Calculated properties

Crystal & Space group & Theory & Remark & Result \\
\hline
Hg3Te2Cl2 & No. 199 & r2SCAN+rVV10 & - & net magnetic moment 0.00 μB/formula unit \\
ZnTl2B2O5 & No. 5 & r2SCAN & - & total spin moment per formula unit 0.00 μB \\
HgTmCsS3 & No. 63 & r2SCAN+rVV10 & 4f moments left out & total spin moment 0.00 μB/formula unit \\
Sn2AlGaCo4 & No. 47 & LDA & another spin order may be lower & total spin moment 1.92 μB/formula unit \\
Hf2Tb2O7 & No. 227 & r2SCAN & 4f moments left out & net magnetic moment 0.00 μB per formula unit \\
InNaCs2P2 & No. 72 & HSEsol & - & magnetic moment 0.00 μB/formula unit \\
RuIr2B2 & P63/mmc & r2SCAN & - & net moment 0.00 μB/formula unit \\
iridium dioxide & No. 164 & r2SCAN & the magnetic order is undecided & magnetic moment 0.4 μB per formula unit \\
RbK7Co2O6 & C2/m & PBE+U & another spin order may be lower & magnetic moment per formula unit 6.00 μB \\
La5YF18 & C2 & PBEsol & - & net moment m per formula unit 0.00 Bohr magnetons \\
Co7Rh & No. 225 & BEEF-vdW & - & total spin moment 12.74 μB/formula unit \\
Ni5Al & Cmmm & HSE06 & - & net magnetic moment 3.30 μB per formula unit \\
diiron silicide & No. 189 & r2SCAN & - & magnetic moment 4.3 μB/formula unit \\
PtFe3Li3O8 & No. 166 & PBEsol & not the ground state & magnetic moment 14.38 μB/formula unit \\
HgRbCs2F5 & No. 46 & r2SCAN & - & total spin moment 0.00 μB/formula unit \\
MgCr4SiB4 & Cmmm & r2SCAN & - & net magnetisation 0.00 μB per formula unit \\
TiSe2O6 & No. 147 & r2SCAN+rVV10 & - & total spin moment 0.00 μB/formula unit \\
K2Cu3SnO6 & P-3m1 & r2SCAN+U+rVV10 & - & net magnetic moment 0.00 μB/formula unit \\
InRh2Pu2 & No. 127 & PBEsol+D3(BJ) & - & net magnetic moment 9.82 μB/formula unit \\
SiAsS & P-1 & r2SCAN+rVV10 & - & magnetic moment 0.00 μB/formula unit \\
MoSi2N4 & No. 194 & r2SCAN+rVV10 & - & magnetic moment per formula unit 0.00 μB \\
YCuTe2 & P3m1 & r2SCANh & - & net magnetic moment 0.00 μB/formula unit \\
rhodium monotelluride & No. 194 & r2SCAN+rVV10 & - & magnetic moment 0.00 μB/formula unit \\
Pt2HgV2O8 & Fddd & PBE+U & - & total magnetic moment per formula unit 0.00 μB \\
InSi32Sb8 & R-3m & r2SCAN & - & net moment per formula unit 0.00 μB \\
Ti3RuFe2Ge3 & Ima2 & PBE & - & magnetic moment 0.00 μB/formula unit \\
MnCu2Ba2O2Se2 & No. 139 & SCAN+rVV10 & other calculations of this phase find no net moment & net moment per formula unit 4.92 μB \\
CdLi2Cl4 & No. 11 & r2SCAN+rVV10 & - & net magnetic moment 0.00 μB per formula unit \\
NbVFe & Amm2 & r2SCAN & - & total magnetic moment per formula unit 0.00 μB \\
CaNb4Pd2 & P63/mmc & r2SCAN & - & net magnetic moment 0.00 μB/formula unit \\
Ti19N20 & No. 65 & r2SCAN & - & total spin moment 0.00 μB/formula unit \\
TiNb3Ni12 & Pmm2 & r2SCAN & - & magnetic moment per formula unit 0.00 μB \\